DFT results

Ti$_2$Ta$_2$Co (space group I4/mmm) / r²SCAN / spin polarization near E$_F$: 8.52 % / largest local spin magnetic moment μ$_{spin}$: 1.288 Bohr magnetons
VMo$_2$TaSe$_8$ (space group P3m1) / r²SCAN+rVV10 / spin polarization near E$_F$: -9.33 % / largest local spin magnetic moment μ$_{spin}$: 1.139 Bohr magnetons
Co5Pd2Ni (space group R3m) / WC / spin polarization near E$_F$: -68.22 % / largest local spin magnetic moment μ$_{spin}$: 1.803 Bohr magnetons